Task: estimate the r²SCAN result for monoclinic Ag2Ga2STe3 [C2] (under 1.5 GPa) (remark: without LO-TO splitting).
Answer: highest-frequency Γ mode without LO–TO splitting 327 cm^-1

Q: What does r2SCAN+SOC give for tetragonal Fr2BaCl4 [I4/mmm]?
A: The effective mass of electrons is 0.43 m0.

Task: estimate the r²SCAN result for a (010)-oriented surface of orthorhombic Ti2GaGe2Sb [Cmcm].
Answer: E_surf 0.8 J m⁻²

Q: What does PBEsol give for trigonal CrCo3Sb4 [P-3m1] (two-up, one-down spin sequence)?
A: The near-Fermi-level density of states (DOS, window half-width ≈ 0.4 eV) is 0.736 states/eV per atom, the spin polarisation near the Fermi level is 0.19 %, the maximum local spin moment is 2.689 μB and the total energy with respect to the solution started from parallel spins is 115.3 meV per Cr atom.

Task: estimate the HSE06 result for sulfur-site nitrogen in ottemannite tin sesquisulfide (direct coordinates 0.02 0.25 0.39, Wyckoff symbol 4c).
Answer: zero-phonon line energy E_ZPL for capture of an electron by the defect with charge 0 1.01 eV, lattice relaxation energy for electron capture by the 0 charge state 0.45 eV, average vibrational quantum for electron capture by a centre of charge 0 34 meV, lower bound to the Huang-Rhys S factor for electron capture at a centre in charge state 0 13.3, classical electron capture barrier for charge state 0 0.17 eV and peak emission energy E_em for electron capture at charge 0 (if radiative) 0.56 eV

Task: estimate the r²SCAN result for cubic Eu2ScSbO6 [Fm-3m].
Answer: electron DOS effective mass 1.1 m0, effective conduction band density of states (300 K) 2.8e+19 cm⁻³, gap to the next-higher conduction band in the same spin channel 0.31 eV, exchange splitting between the conduction band minima of the two spin channels 0.01 eV, effective mass of holes 28 m0 and hole DOS mass m_dh 36 m0

Q: What does r2SCAN+rVV10 give for AgMn3Cl8 [C2/m]?
A: The mass per unit volume is 3.40 g cm⁻³, the signed distance to the hull of all other phases (positive above) is 28 meV/atom and the E_coh is 3.38 eV per atom.

Task: estimate the r²SCAN result for TaMnFeCo [F-43m].
Answer: theoretical E_gap with SO coupling 0.00 eV

Task: estimate the r²SCAN result for rhombohedral Sr3Ag2 [R-3].
Answer: mean Bader basin volume V_Bader of Sr 28.0 Å³ and mean Bader basin volume V_Bader of Ag 47.5 Å³

Q: What does r2SCAN+U+rVV10 give for monoclinic TlFeCl3 (thallium iron trichloride) [C2/m]?
A: The E(VB) − E(VB−1) in the spin channel of the valence-band maximum is 0.21 eV.

Q: What does r²SCAN give for tetragonal RbAgCl2 [P4/nmm]?
A: The V/N is 30 Å3/atom.

Task: estimate the r2SCAN+rVV10 result for orthorhombic SbAsTe3 [Pnma].
Answer: antimony 5s occupation number per atom 1.9, antimony 5s band centre (filled states only, valence band top at zero) -9.02 eV, antimony 5p occupation number per atom 2.8, antimony 5p band centre (filled states only, valence band top at zero) -3.59 eV, arsenic 4s occupation number per atom 1.9 and arsenic 4s band centre (filled states only, valence band top at zero) -10.50 eV